crystal	space group	method	result
NaSn4(PO4)3	R3c	DD-r2SCANH with spin-orbit coupling	calculated bandgap energy 6.03 eV
Sr2CrRuO6	I4/m	r2SCAN+U	density 5.99 g/cm^3; ΔE vs. competing phases -60 meV per atom
Li3Sc3Nb2C4	R-3m	DFT-r2SCAN	formation energy from the elements -0.53 eV/atom
BaCaTi2N4	P4mm	DFT-r2SCAN	magnetic moment 0.00 Bohr magnetons per atom